Simulation summary

Within GFN1-xTB (tight binding), ordered Ge0.625Sn0.375 in P3m1, No. 156 is found to have a unit-cell volume of 218.4 Å³ and a number of atoms in the cell of 8.
Within MACE-MPA-0 (machine-learned potential), intermetallic MgRh4CoGa2 in P4/mmm, No. 123 is found to have a volume of the unit cell of 111.6 Å³ and a number of atoms in the cell of 8.
Within DFT-r2SCAN, Mn6ZnGaC2 in Fm-3m is found to have a unit cell volume (Z = 4) of 502.4 Å³ and a volume per atom of 12.56 Å³.
intermetallic Ca5GaAl2 in I4/mcm, No. 140 was studied in DFT-r2SCAN, where its cell volume V (Z = 4) equals 975.0 Å³.
PtRh in R-3m was studied in MACE-MPA-0 (machine-learned potential), where its cell volume (hexagonal axes, 6 atoms) equals 89.19 Å³.
fluorite-type Al2Pt was studied in DFT-r2SCAN, where its unit cell volume equals 205.8 Å³ and its number of formula units Z equals 4.
BaSr2V2O8 in R-3m was studied in r²SCAN+rVV10, where its unit cell volume (hexagonal axes) equals 558.5 Å³, its number of atoms in the cell equals 39 and its volume per atom equals 14.32 Å³.
Within r²SCAN+rVV10, WSnS2Se2 in P3m1, No. 156 is found to have a volume of the unit cell of 129.8 Å³ and a number of formula units Z of 1.
LaFeO3 (lanthanum iron oxide) in R-3c, No. 167 was studied in DFT-PBEsol, where its unit-cell volume (hexagonal axes) equals 338.6 Å³ and its number of atoms in the cell equals 30.
Within rev-vdW-DF2, TlCuHg2O4 (thallium copper mercury oxide) in I4/m, No. 87 is found to have a conventional cell volume (Z = 2) of 272.8 Å³.
Within DFT-PBEsol, Si-III is found to have a unit-cell volume of 288.1 Å³ and a number of atoms in the cell of 16.
intermetallic Ta6IrRh in Pm-3, No. 200 was studied in DFT-PBEsol, where its volume of the conventional unit cell equals 133.6 Å³ and its number of atoms in the cell equals 8.
Zr2VB6 in P6/mmm was studied in DFT-r2SCAN, where its cell volume (Z = 1) equals 86.31 Å³ and its volume per atom equals 9.590 Å³.
MgGaP (magnesium gallium phosphide) in P4/nmm, No. 129 was studied in DFT (LDA), where its unit cell volume (6 atoms) equals 112.5 Å³.
Na2FeInO4 (sodium iron indium oxide) in P2/m, No. 10 was studied in r²SCAN+U, where its cell volume equals 92.16 Å³ and its number of atoms in the cell equals 8.
Tb2O3 (terbium oxide) in P6_3/mmc, No. 194 was studied in DFT-r2SCAN, where its unit-cell volume equals 140.9 Å³ and its number of atoms in the cell equals 10.